Calculated properties

r²SCAN+U run on HfTi3O5 [Cm] finished: unit cell volume = 427.0 Å³, number of formula units Z = 4
PBEsol run on CsKH2I4 [I422] finished: unit cell volume (16 atoms) = 601.8 Å³, volume per atom = 37.61 Å³